First-principles data

* Hg₂Zn₄TeSSe₄ (C2): TASK hole mass (harmonic mean over directions) 0.306 m_e
* Ba4La2Fe3GaO12F2 (Pmma): r²SCAN+U mean surface energy of the equilibrium shape 0.60 J/m², share of the equilibrium shape on its main form of face 58 %, flatness of the equilibrium shape 3.02, elongation of the equilibrium shape 1.02, formation energy of a 5 nm particle -2.808 eV per atom
* Hf₄InC₂S (P6̄m2): r2SCAN resistivity times mean free path along worst axis 75.4 ×10⁻¹⁶ Ω m²
* InS (P6̄m2): HSE06 + spin-orbit coupling undoped Seebeck coefficient with scattering by density of states (900 K) -890 μV/K
* C₁₄H₁₈O₁₂S₂Zn (P1̄): r²SCAN+rVV10 highest phonon frequency 3691 cm-1, highest longitudinal phonon frequency at gamma 3691 cm-1
* CsRbSnTeS₂ (C2/m): r²SCAN+rVV10 isochoric specific heat at 298 K 0.270 J/(g K)
* Rb₂IrTe₃O₁₂ (C2/m): r2SCAN volume 14.4 Å³ per atom
* CuAu₈Sn₂ (Immm): r2SCAN resistivity times mean free path along worst axis 18.2 ×10⁻¹⁶ Ω m²